compound & symmetry & theory & remark & result \\
\hline
La2ZnTiO6 & R-3 & SevenNet-0 (machine-learned potential) & - & unit cell volume (hexagonal axes) 378.4 Å³; number of formula units Z 3 \\
Ti2TaO6 & P42/mnm & r2SCAN & - & unit cell volume (18 atoms) 197.6 Å³; volume per atom 10.98 Å³ \\
Cu$_4$O$_3$ & #141 & r2SCAN & - & unit cell volume 331.2 Å³; number of formula units Z 4 \\
MgCdSe2 & P3m1 & PBE & - & unit cell volume (4 atoms) 113.4 Å³ \\
Mg$_2$MnPCl$_3$ & #156 & r²SCAN+rVV10 & - & unit cell volume (Z = 2) 290.9 Å³ \\
Sr$_2$MgZnBi$_4$ & #119 & LDA & - & unit cell volume 457.8 Å³; number of formula units Z 2 \\
ScAlN2 & P3m1 & r²SCAN+rVV10 & - & unit cell volume 44.88 Å³; number of atoms in the cell 4; volume per atom 11.22 Å³ \\
Li$_2$Zn$_2$AsP & #115 & PBE & - & unit cell volume 102.4 Å³; number of formula units Z 1 \\
fcc argon & #225 & r²SCAN+D3(BJ) & doubtful & unit cell volume 148.5 Å³; number of atoms in the cell 4; volume per atom 37.12 Å³ \\
Fe$_{11}$Si$_5$ & #221 & r2SCAN & - & unit cell volume (Z = 1) 169.6 Å³ \\
Pt (platinum) & - & LDA & - & unit cell volume 58.81 Å³; number of atoms in the cell 4; volume per atom 14.70 Å³ \\
Sc$_5$Pt$_3$ & #193 & r2SCAN & - & unit cell volume (Z = 2) 310.4 Å³; volume per atom 19.40 Å³ \\
B2 cobalt monoaluminide & #221 & BLYP & - & unit cell volume (Z = 1) 23.87 Å³; volume per atom 11.94 Å³ \\
Re4Si7 & Cm & vdW-DF3-opt2 & - & unit cell volume 608.1 Å³; number of atoms in the cell 44 \\
V$_2$O$_5$ (divanadium pentoxide) & #139 & MACE-MPA-0 (machine-learned potential) & - & unit cell volume 224.7 Å³; number of atoms in the cell 14; volume per atom 16.05 Å³ \\
BaGa$_2$ & #129 & r2SCAN & - & unit cell volume 168.7 Å³; number of formula units Z 2; volume per atom 28.11 Å³ \\
Cs$_2$MnVBr$_6$ & #225 & r²SCAN+U+rVV10 & - & unit cell volume (40 atoms) 1222 Å³ \\
Ba$_3$ZrTi$_2$O$_9$ & #35 & rigid-ion Morse (force field) & doubtful & unit cell volume 404.0 Å³; number of atoms in the cell 30 \\
Zr$_3$RhCu$_2$Al$_3$ & #189 & PBEsol & - & unit cell volume (Z = 1) 148.2 Å³; volume per atom 16.47 Å³ \\
Cu15VMo8O32 & P1 & r2SCAN & - & unit cell volume 781.8 Å³; number of formula units Z 1 \\
NdAgIn$_3$ & #107 & PBEsol & - & unit cell volume (10 atoms) 246.9 Å³ \\
NaBiS$_2$ (sodium bismuth disulfide) & #70 & PBEsol & - & unit cell volume (Z = 8) 733.2 Å³; volume per atom 22.91 Å³ \\
fcc elemental magnesium & - & MEAM (force field) & - & unit cell volume (4 atoms) 92.79 Å³; volume per atom 23.20 Å³ \\
HfMoWO9 & P4mm & PET-OMat-S (machine-learned potential) & - & unit cell volume 182.3 Å³; number of formula units Z 1 \\
Ti$_2$NbZn & #65 & HSE06 & - & unit cell volume 132.7 Å³; number of formula units Z 2; volume per atom 16.59 Å³ \\
SnTe$_2$Se$_6$ & #12 & r²SCAN+rVV10 & - & unit cell volume (18 atoms) 492.5 Å³ \\
Li$_2$Ge$_2$Te$_3$ & #12 & MS2 & - & unit cell volume (14 atoms) 390.4 Å³; volume per atom 27.89 Å³ \\
InSnCl5 & P21 & HSEsol & - & unit cell volume (14 atoms) 432.2 Å³ \\
In$_2$Bi$_2$S$_2$SeTe$_3$ & #44 & MACE-MPA-0 (machine-learned potential) & - & unit cell volume 589.2 Å³; number of formula units Z 2 \\
HfAuLi$_2$ & #216 & PBEsol & - & unit cell volume 262.7 Å³; number of formula units Z 4; volume per atom 16.42 Å³ \\
CdS (cadmium monosulfide) & #194 & r2SCAN & - & unit cell volume (Z = 2) 82.63 Å³ \\
CsNaZnS2 & C2/c & PBEsol & - & unit cell volume (20 atoms) 515.0 Å³ \\